Formula & Symmetry & measured & Theory & Result \\
\hline
Y10PdAl3 & P63/mmc & - & r2SCAN & energy above the ground-state hull 7 meV/atom; cohesive energy 4.35 eV per atom; electronic density of states at the Fermi level N(EF) 0.77 per eV per atom; Sommerfeld parameter γ from the bare DOS at EF 25.3 mJ/(mol K²); theoretical density 4.56 g/cm³ \\
MgTi4Rh5 & P4/mmm & - & r2SCAN & energy above the ground-state hull 21 meV/atom; cohesive energy 5.57 eV per atom; electronic density of states at the Fermi level N(EF) 0.86 per eV per atom; Sommerfeld parameter γ from the bare DOS at EF 20.2 mJ/(mol K²); theoretical density 8.20 g/cm³ \\
Sr₃In₄Bi₄ & Immm, no. 71 & - & r2SCAN+rVV10 & energy above the ground-state hull 67 meV/atom; cohesive energy 2.97 eV per atom; electronic density of states at the Fermi level N(EF) 0.26 per eV per atom; Sommerfeld parameter γ from the bare DOS at EF 6.8 mJ/(mol K²); theoretical density 7.11 g/cm³; formation enthalpy with spin-orbit coupling -0.536 eV per atom \\
Ag₄TeS & Imma, no. 74 & Ag4TeS (cervelleite, P21/c): density = 8.53 g/cm³ (X-ray density) & r2SCAN & energy above the ground-state hull 53 meV/atom; cohesive energy 2.85 eV per atom; electronic density of states at the Fermi level N(EF) 0.012 per eV per atom; Sommerfeld parameter γ from the bare DOS at EF 0.18 mJ/(mol K²); theoretical density 7.37 g/cm³; formation enthalpy with spin-orbit coupling -0.056 eV per atom \\
Sc₅ZrPt₄ & P4/mmm, no. 123 & - & r2SCAN & energy above the ground-state hull 94 meV/atom; cohesive energy 5.90 eV per atom; electronic density of states at the Fermi level N(EF) 0.64 per eV per atom; Sommerfeld parameter γ from the bare DOS at EF 15.0 mJ/(mol K²); theoretical density 9.63 g/cm³; formation enthalpy with spin-orbit coupling -1.021 eV per atom \\
Ag₅Cu₃F₁₂ & P6̄2m, no. 189 & - & r2SCAN & energy above the ground-state hull 8 meV/atom; cohesive energy 3.33 eV per atom; electronic density of states at the Fermi level N(EF) 0.24 per eV per atom; Sommerfeld parameter γ from the bare DOS at EF 11.4 mJ/(mol K²); theoretical density 6.03 g/cm³ \\
Sc₂HfRu₂ & Cmmm, no. 65 & - & r2SCAN & energy above the ground-state hull 77 meV/atom; cohesive energy 5.98 eV per atom; electronic density of states at the Fermi level N(EF) 0.40 per eV per atom; Sommerfeld parameter γ from the bare DOS at EF 4.75 mJ/(mol K²); theoretical density 7.99 g/cm³; formation enthalpy with spin-orbit coupling -0.579 eV per atom \\
LaRuRhSi₂ & I4̄m2, no. 119 & - & r2SCAN & energy above the ground-state hull 0.0 meV/atom; cohesive energy 6.06 eV per atom; electronic density of states at the Fermi level N(EF) 0.47 per eV per atom; Sommerfeld parameter γ from the bare DOS at EF 5.50 mJ/(mol K²); theoretical density 7.47 g/cm³ \\